Simulation summary

Q: What does MACE-MPA-0 (machine-learned potential) give for CuAu-type In<sub>0.5</sub>Ga<sub>0.5</sub>As?
A: The cell volume (4 atoms) is 107.1 Å³.

Task: estimate the r²SCAN result for tetragonal Co1 Pd2 Sc3 (P4/mmm, tetragonal).
Answer: cell volume (Z = 1) 102.8 Å³

Q: What does r2SCAN+rVV10 give for monoclinic Au1 Bi1 Sb1 (C2, monoclinic)?
A: The cell volume (12 atoms) is 339.5 Å³.

Q: What does MACE-MPA-0 (machine-learned potential) give for orthorhombic Cu1 Ir4 Ni3 (Fmm2, orthorhombic)?
A: The cell volume is 415.2 Å³ and the number of formula units Z is 4.

Q: What does r²SCAN give for trigonal S3 Te1 Zn4 (P3m1, trigonal)?
A: The cell volume is 173.4 Å³ and the number of formula units Z is 1.

Q: What does r2SCAN+rVV10 give for rhombohedral Br6 Pb2 Sn1 (R-3m, rhombohedral)?
A: The cell volume (hexagonal axes) is 935.8 Å³, the number of formula units Z is 3 and the volume per atom is 34.66 Å³.

Q: What does GGA-PBEsol give for tetragonal Ba1 Cu1 P1 Te4 (I-4, tetragonal)?
A: The cell volume is 487.5 Å³ and the number of atoms in the cell is 14.

Task: estimate the MACE-MPA-0+D3(BJ) (machine-learned potential) result for tetragonal Ba1 O9 Sr2 Ti3 (P4/mmm, tetragonal).
Answer: cell volume (15 atoms) 184.5 Å³

Task: estimate the r²SCAN result for Ni8Zn3Ga3Sn10 (P2).
Answer: cell volume 417.4 Å³ and number of formula units Z 1

Q: What does GGA-PBE give for NaCl-type lanthanum monosulfide?
A: The cell volume (Z = 4) is 203.5 Å³ and the volume per atom is 25.44 Å³.

Task: estimate the r²SCAN result for tetragonal MgZrO<sub>3</sub> (magnesium zirconate) (P4mm, tetragonal).
Answer: cell volume (Z = 1) 70.86 Å³

Q: What does r²SCAN give for rhombohedral Pb1 Pt4 Sb7 (R3, rhombohedral)?
A: The cell volume (hexagonal axes, Z = 3) is 838.8 Å³.

Q: What does SevenNet-l3i5 (machine-learned potential) give for YAlO3 (R-3c)?
A: The cell volume (hexagonal axes, Z = 6) is 312.4 Å³ and the volume per atom is 10.41 Å³.

Task: estimate the vdW-DF-C09 result for monoclinic I2 La2 Pb1 (C2/m, monoclinic).
Answer: cell volume (10 atoms) 388.9 Å³

Q: What does r²SCAN give for cubic ordered Mg<sub>0.5</sub>Hg<sub>0.5</sub> (Pm-3m, cubic)?
A: The cell volume is 40.84 Å³ and the number of atoms in the cell is 2.

Q: What does MACE-MPA-0 (machine-learned potential) give for rhombohedral Mg2 Ni1 O6 Pd1 (R3, rhombohedral)?
A: The cell volume (hexagonal axes, 30 atoms) is 310.4 Å³ and the volume per atom is 10.35 Å³.

Q: What does r²SCAN give for monoclinic Ni1 Si3 Tm3 (C2/m, monoclinic)?
A: The cell volume (28 atoms) is 523.6 Å³ and the volume per atom is 18.70 Å³.

Q: What does r2SCAN+rVV10 give for Sr2SiS4 (Pnma)?
A: The cell volume is 773.4 Å³, the number of formula units Z is 4 and the volume per atom is 27.62 Å³.

Task: estimate the EAM (force field) result for trigonal Al3 Au2 (P-3m1, trigonal).
Answer: cell volume 96.27 Å³ and number of formula units Z 1

Task: estimate the GGA-PBE result for hexagonal Br3 Cs1 Zn1 (P6<sub>3</sub>/mmc, hexagonal).
Answer: cell volume 340.3 Å³, number of formula units Z 2 and volume per atom 34.03 Å³

Task: estimate the r2SCAN+D3(BJ) result for ZrSn4S2Se8 (Cm).
Answer: cell volume (Z = 2) 772.5 Å³

Q: What does rev-vdW-DF2 give for monoclinic F2 Ge2 O1 (C2/m, monoclinic)?
A: The cell volume (20 atoms) is 324.7 Å³.

Q: What does r²SCAN give for trigonal Cs2 F6 Mo1 (P-3m1, trigonal)?
A: The cell volume is 170.1 Å³ and the number of formula units Z is 1.

Q: What does r²SCAN give for LiYbAu2P2 (P-3m1)?
A: The cell volume is 111.2 Å³ and the number of atoms in the cell is 6.

Task: estimate the r2SCAN+D4 result for hexagonal As1 Cl7 Ga1 Li1 (P6<sub>3</sub>mc, hexagonal).
Answer: cell volume 560.6 Å³ and number of formula units Z 2

Task: estimate the DFT-LDA result for triclinic ordered CuIn<sub>0.5</sub>Al<sub>0.5</sub>Se<sub>0.5</sub>S<sub>1.5</sub> (P1, triclinic).
Answer: cell volume (8 atoms) 157.3 Å³

Q: What does PET-OMat-S (machine-learned potential) give for monoclinic Ag1 Ba1 N1 (C2/c, monoclinic)?
A: The cell volume (36 atoms) is 848.8 Å³ and the volume per atom is 23.58 Å³.

Task: estimate the r²SCAN result for rhombohedral Al7 F30 K1 Si2 (R-3m, rhombohedral).
Answer: cell volume (hexagonal axes) 1789 Å³ and number of atoms in the cell 120

Task: estimate the DFT-LDA result for tetragonal C1 V1 W1 (I-4m2, tetragonal).
Answer: cell volume 137.3 Å³ and number of formula units Z 4

Q: What does optB88-vdW give for cesium hexaiodostannate double perovskite?
A: The cell volume is 1627 Å³ and the number of atoms in the cell is 36.

Q: What does r²SCAN give for tetragonal Ga1 Zr2 (I4/mcm, tetragonal)?
A: The cell volume (Z = 4) is 244.1 Å³.

Q: What does r²SCAN give for orthorhombic Ag1 Ca2 Ga3 (Fmmm, orthorhombic)?
A: The cell volume is 1050 Å³ and the number of atoms in the cell is 48.